Task: estimate the r2SCAN with HSE06's shift result for Si0.52Mg0.48O1.52 glass (remark: a learned potential made the glass).
Answer: calculated band gap energy by the Tauc method 5.829 eV and optical constant n at 633 nm 1.584

Task: estimate the mBEEF result for Cl_S in CdZn3S2Te2 (P-4m2) (1 in 8) (remark: doubtful: it includes the strain energy of another functional's geometry).
Answer: substitution energy 1.27 eV

Q: What does r2SCAN give for ZrRuPdAl (F-43m) (remark: elastically unstable)?
A: The crystal density is 8.50 g/cm^3.

Q: What does HSE06+BSE give for KLiGeF6 (P312)?
A: The ground-state direct-exciton binding energy is 3.286 eV, the lowest bright exciton energy is 6.529 eV and the index of refraction n at a wavelength of 589 nm accounting for electron-hole attraction is 1.438.

Q: What does r2SCAN+rVV10 with HSE06 band edges give for LaOI on MoSi2N4 (remark: this method failed a lab check: barrier for holes)?
A: The Ev(MoSi2N4) - Ev(LaOI) is 1.00 eV.

Q: What does r2SCAN give for the (023) surface of YSc2S4 (Cmcm)?
A: The workfunction is 3.92 eV.

Q: What does r2SCAN+U give for BiMn2OsO8 (Cmmm)?
A: The magnitude of the Mn spin magnetic moment with spin-orbit coupling is 3.50 μ_B and the magnitude of the Os spin magnetic moment with spin-orbit coupling is 0.30 μ_B.

Task: estimate the r2SCAN shifted to the HSE06 gap result for K4TcO4 (C2/m).
Answer: n∞ 1.86, ε∞ 3.45, real refractive index (589 nm) 1.94, Δn (long-wavelength limit) 0.209, double refraction for 589 nm light 0.286 and direct absorption edge (α = 1 μm⁻¹) 2.17 eV

Task: estimate the r2SCAN result for La2Rh4Sn3Sb (P-4m2).
Answer: calculated Eg (with SOC) 0.00 eV

Task: estimate the PET-MAD-S 1.6 (machine-learned potential) result for SrLa2Hg3 (P4/mmm) (+3% shear strain between [100] and [001]).
Answer: min. optical phonon freq. at Γ (imag. as negative) 38.11 cm-1

Q: What does HSE12s give for AsS2 (C2/m)?
A: The calculated smallest direct gap is 1.730 eV.

Q: What does r2SCAN give for Mo3Zn3N (Fd-3m)?
A: The formation energy per atom is -0.23 eV/atom.

Task: estimate the HSE06 result for InAl3Ga3P4Sb3 (Cm) (+1.5% biaxial strain in the (001) plane) (remark: without LO-TO splitting).
Answer: top zone-centre optical mode 415 cm-1

Q: What does r2SCAN give for CaCo2B2N (I4/mmm)?
A: The ηQ(B) is 0.00, the B quadrupolar coupling magnitude is 0.909 MHz, the highest nuclear quadrupole resonance frequency of boron is 0.455 MHz, the electric field gradient Vzz at N is 0.86 ×10²¹ V/m², the ηQ(N) is 0.00 and the N quadrupolar coupling magnitude is 0.426 MHz.

Q: What does r2SCAN give for La2RhAuC (P4/mmm)?
A: The density of states within about 0.2 eV of the Fermi energy is 0.432 states/eV per atom, the direction-averaged Drude plasma frequency is 4.197 eV, the in-plane Drude plasma frequency is 4.051 eV, the c-axis Drude plasma frequency is 4.473 eV, the orientation-averaged ρλ product is 17.57 10⁻¹⁶ Ω m² and the resistivity–mean free path product in the basal plane is 18.80 10⁻¹⁶ Ω m².

Q: What does r2SCAN give for a (10-11) slab of BaPtGa (P-6m2)?
A: The surface energy per unit area is 0.60 J/m².

Q: What does HSE06 give for Lu vacancy in Lu3Ga5O12 (Ia-3d)?
A: The ε(2-/3-) − Ev is 1.73 eV and the Ec − ε(2-/3-) is 3.48 eV.

Task: estimate the r2SCAN result for LaYNpO6 (P-31c).
Answer: volume magnetization μ0M 0.082 T

Task: estimate the r2SCAN+rVV10 with HSE06 band edges result for a vanadium-for-Cd substitution in Cd3Se2S (Cc) (site 4a at 0 0.08 0, in the growth that favours it most).
Answer: formation energy (EF = Eg/2) 0.83 eV

Q: What does r2SCAN+rVV10 give for the 121Sb Mössbauer spectrum of AgBi2SbS5 (Cmc21)?
A: The Sb Mössbauer shift δ (w.r.t. InSb) is -6.01 mm/s, the quadrupole coupling eQV_zz at the Sb site is 6.74 mm/s, the electric field gradient Vzz at Sb is -15.4 ×10²¹ V/m² and the ηQ(Sb) is 0.16.

Task: estimate the r2SCAN result for CaHgSi (F-43m).
Answer: calculated band-gap energy 0.00 eV

Q: What does r2SCAN+rVV10 give for Mn2Pd6Cu (P42/mnm)?
A: The bulk elastic modulus is 170 GPa.

Q: What does r2SCAN give for Mg5Rh3 (I4/mmm)?
A: The absorption cross section per particle volume (C_abs/V) for a small sphere immersed in water, 400 to 700 nm is 26 μm²/μm³ and the absorption cross section per particle volume (C_abs/V) for a small sphere immersed in water, 700 to 1350 nm is 5.0 μm²/μm³.

Task: estimate the r2SCAN+rVV10 with HSE06 band edges result for Ni_i in gallium antimonide (GaSb) (in the growth that favours it most) (remark: further charges may be stable).
Answer: formation energy (EF = Eg/2) 1.88 eV

Task: estimate the r2SCAN+rVV10 with HSE06 band edges result for C_As in MgGa2SnAs4 (I-42m) (in the growth that favours it most).
Answer: formation energy in the 0 charge state with the Fermi level at the valence band maximum 3.05 eV and formation energy in the -1 charge state with the Fermi level at the valence band maximum 3.08 eV

Q: What does r2SCAN give for erbium trihydride (ErH3) (P-3c1)?
A: The CIE L* is 58, the CIELAB a* (+ red, − green) is 1, the b* (CIELAB color) is -4 and the C* is 4.

Task: estimate the HSE06 result for F on O's site next to a vacancy of Al in α-Al2O3 (R-3c) (remark: F_O–v_Al(+3) can rearrange into a lower defect; the host may rearrange around F_O–v_Al(+3); shallow levels aren't counted).
Answer: upper limit of the stable charge-state range 3 e

Task: estimate the WC result for LaCoIrGe2 (I-4m2).
Answer: density of states within about 0.2 eV of the Fermi energy 0.535 states/eV per atom

Q: What does r2SCAN+rVV10 give for Sr2MgBiSb (Cmc21)?
A: The u_rms(Bi) along a at 298 K is 0.095 angstrom, the Bi rms displacement from equilibrium along b, ⟨u_b²⟩^(1/2), at 298 K is 0.108 angstrom, the rms vibrational amplitude of bismuth in the c direction at 298 K is 0.168 angstrom, the u_rms(Sb) along a at 298 K is 0.094 angstrom, the Sb rms displacement from equilibrium along b, ⟨u_b²⟩^(1/2), at 298 K is 0.111 angstrom and the rms vibrational amplitude of antimony in the c direction at 298 K is 0.105 angstrom.

Task: estimate the r2SCANh result for calcium acetylide (CaC2) (I4/mmm).
Answer: calculated band-gap energy 2.43 eV

Q: What does HSE06 give for PbCdGeO5 (C2/c)?
A: The calculated band-gap energy is 2.26 eV.

Q: What does r2SCAN + SOC give for holes in the valence band of Y4C3 (I-43d) (remark: The undoped crystal's own electrons and holes change the coefficient by 10 μV/K or more up to 10¹⁸ per cm³ at 900 K, and the second set's often at heavier doping and lower temperature too. Those values hang on the gap, and on giving electrons and holes the same relaxation time. r2SCAN usually makes a gap too narrow. HSE06 gives these bands a gap of 1.13 eV)?
A: The Seebeck coefficient at 600 K and a carrier concentration of 1e+18 cm⁻³ is 532 uV/K, the Seebeck coefficient at 600 K and a carrier concentration of 1e+19 cm⁻³ is 336 uV/K, the Seebeck coefficient at 600 K and a carrier concentration of 1e+20 cm⁻³ is 157 uV/K and the Seebeck coefficient at 600 K and a carrier concentration of 1e+21 cm⁻³ is 47 uV/K.